* rhombohedral Al3InP2Sb2 (R3m), (0001) in-plane biaxial strain of +1%: r2SCAN+D4+SOC theoretical energy band gap 0.70 eV
* orthorhombic NpTlSbO6 (Imma): r2SCAN+U theoretical energy band gap 1.96 eV
* cubic Cr4AlNiS8 (F-43m): hybrid DFT (HSE06) theoretical energy band gap 1.76 eV
* Li3Ce2NpS6 (C2/m): hybrid DFT (HSE06) theoretical energy band gap 2.00 eV